With r²SCAN, we obtain for LaMgPtAu (R3m) an enthalpy of formation of -0.94 eV atom⁻¹.

With r2SCAN+U, we obtain for Ba₂ScMoO₆ (P4₂/mnm) a principal EFG component V_zz at the Ba site of 1.90 ×10²¹ V/m², an EFG asymmetry parameter η at the Ba site of 0.00, a Ba NQCC (absolute value) of 10.8 MHz, a Ba NQR frequency ν_NQR (highest line) of 5.42 MHz, a principal EFG component V_zz at the Sc site of 3.17 ×10²¹ V/m² and an EFG asymmetry parameter η at the Sc site of 0.37.

With r²SCAN, we obtain for Y₃Ir₂PdSn₃ (P6̄2m) an optical reflectivity R at 450 nm of 42 %, an optical reflectivity R at 550 nm of 47 %, an optical reflectivity R at 633 nm of 49 % and an optical reflectivity R at 650 nm of 50 %.

Calculations on the cubic TiRu(110)/cubic CdS(110) interface with r2SCAN+rVV10 yield a shortest film–substrate distance of 2.44 angstrom and an interfacial dipole shift of 0.402 eV.

Calculations on Sr₃Pd₆PtB₂ (R3̄m) with r²SCAN yield a CIELAB lightness of 77, a CIELAB red-green coordinate a* of 0.00, a colour coordinate b* of 2 and a CIELAB chroma C* of 2.

With r²SCAN, we obtain for a-Ge–Sb–Se (14 at.% Ge, 14 at.% Sb and 72 at.% Se) (remark: a learned potential made the glass) a low-frequency dielectric constant of 12.217.

Calculations on the fcc Al(100)/tetragonal MnAl(001) interface with r2SCAN+rVV10 yield a W_sep of 4.10 J m-2, a shortest film–substrate distance of 2.64 angstrom and a contact potential difference Φ(Al) − Φ(MnAl) of 0.526 eV.

Calculations on CdHfAs2 (R-3m) with LDA (remark: doubtful: it includes the strain energy of another functional's geometry) yield an enthalpy of formation of -0.37 eV atom⁻¹.